{"compound": "LiMnHP2O7", "space_group": "P-1", "method": "r2SCAN+U", "magnitude of the Mn quadrupole coupling constant [MHz]": 28.8, "highest nuclear quadrupole resonance frequency of manganese [MHz]": 7.85, "Vzz at the H nucleus [×10²¹ V/m²]": 2.04, "(Vxx − Vyy)/Vzz at the H site": 0.16, "magnitude of the H quadrupole coupling constant [MHz]": 0.141, "highest nuclear quadrupole resonance frequency of hydrogen [MHz]": 0.111}
{"compound": "tetragonal GaAu3Pd4", "space_group": "I4/mmm", "method": "r²SCAN", "magnitude of the Ga quadrupole coupling constant [MHz]": 8.61, "highest nuclear quadrupole resonance frequency of gallium [MHz]": 4.30}